First-principles data

GaGeS (space group R-3m)
functional: r2SCAN meta-GGA
conventional cell volume (hexagonal axes): 411.7 Å³
number of formula units Z: 6
volume per atom: 22.87 Å³

NaPt3Al (space group No. 191)
functional: PET-OMAD-S (machine-learned potential)
conventional cell volume: 168.1 Å³
number of atoms in the cell: 10
volume per atom: 16.80 Å³

half-Heusler LiMgSb (space group No. 216)
functional: r2SCAN meta-GGA
conventional cell volume (12 atoms): 289.1 Å³

W3Al2Si4 (space group No. 5)
functional: r2SCAN meta-GGA
conventional cell volume (18 atoms): 249.5 Å³

K7Co8O16 (space group P4mm)
functional: r2SCAN+U
conventional cell volume: 456.3 Å³
number of atoms in the cell: 31

D024 ZrPd3 (space group P63/mmc)
functional: r2SCAN meta-GGA
conventional cell volume: 257.1 Å³
number of formula units Z: 4

Co4Ni2PtCu5 (space group Pmm2)
functional: EAM (force field)
conventional cell volume (12 atoms): 138.0 Å³

CaCl2-type calcium bromide (space group No. 58)
functional: r2SCAN meta-GGA
conventional cell volume: 197.9 Å³
number of atoms in the cell: 6

Mg3FeAl9Si5 (space group No. 189)
functional: r2SCAN meta-GGA
conventional cell volume: 294.7 Å³
number of formula units Z: 1

Li4SmTl3 (space group No. 9)
functional: r2SCAN meta-GGA
conventional cell volume: 681.3 Å³
number of formula units Z: 4
volume per atom: 21.29 Å³

CuGe4P3 (space group No. 38)
functional: DFT (PBE)
conventional cell volume (16 atoms): 331.7 Å³
volume per atom: 20.73 Å³

Si3CGe2 (space group No. 119)
functional: DFT (PBEsol)
conventional cell volume: 205.3 Å³
number of atoms in the cell: 12

zinc metaphosphate (ZnP2O6) (space group No. 15)
functional: DFT-LDA
conventional cell volume: 396.2 Å³
number of atoms in the cell: 36
volume per atom: 11.01 Å³

IrCu5 (space group No. 166)
functional: MACE-MPA-0 (machine-learned potential)
conventional cell volume (hexagonal axes): 244.4 Å³
number of atoms in the cell: 18
volume per atom: 13.58 Å³

Mg5GeSb2 (space group No. 166)
functional: r2SCAN+rVV10
conventional cell volume (hexagonal axes): 580.3 Å³
number of formula units Z: 3
volume per atom: 24.18 Å³

In2Ga3NAs4 (space group No. 160)
functional: HSE06 hybrid DFT
conventional cell volume (hexagonal axes, 30 atoms): 670.5 Å³

CdGe2 (space group R-3m)
functional: DFT (PBEsol)
conventional cell volume (hexagonal axes): 197.2 Å³
number of atoms in the cell: 9
volume per atom: 21.91 Å³

tungsten trioxide (WO3) (space group No. 129)
functional: PW91
conventional cell volume (Z = 2): 114.0 Å³

Ir3Zn (space group No. 139)
functional: r2SCAN meta-GGA
conventional cell volume: 111.8 Å³
number of formula units Z: 2

yttrium(III) selenide (Y2Se3) (space group No. 70)
functional: PET-OMAD-S (machine-learned potential)
conventional cell volume (80 atoms): 2227 Å³
volume per atom: 27.83 Å³

indium fluoride (InF3) (space group No. 167)
functional: PET-OMAD-S (machine-learned potential)
conventional cell volume (hexagonal axes, 24 atoms): 367.4 Å³

ThCo3B2 (space group No. 191)
functional: r2SCAN meta-GGA
conventional cell volume: 67.80 Å³
number of atoms in the cell: 6
volume per atom: 11.30 Å³

Ba2YGaTe5 (space group No. 36)
functional: DFT (PBE)
conventional cell volume (36 atoms): 1314 Å³

YLuTa2O8 (space group No. 82)
functional: DFT (PBEsol)
conventional cell volume (Z = 2): 286.0 Å³